DFT results

| Compound | Symmetry | Method | Cell volume per atom [Å^3/atom] |
|---|---|---|---|
| SeSr9Te2 | C2/m | r²SCAN | 48.1 |
| AsMg2Ni4P3 | Amm2 | HSE | 13.6 |